DFT results

compound & space group & theory & result \\
\hline
tetragonal Hf$_4$ZrN$_4$ & I4/m & r2SCAN meta-GGA & unit-cell volume 233.6 Å³; number of atoms in the cell 18 \\
monoclinic GaAl$_3$InBAs$_6$ & Cm & PET-OMat-S+D3(BJ) (machine-learned potential) & unit-cell volume 528.8 Å³; number of formula units Z 2 \\
monoclinic Y$_3$Ni$_4$Zn$_2$ & C2/m & r2SCAN meta-GGA & unit-cell volume (18 atoms) 307.0 Å³ \\
Ag$_{2}$BeSiO$_{4}$ & I$\bar{4}$ & DFT (PBEsol) & unit-cell volume (Z = 2) 175.8 Å³ \\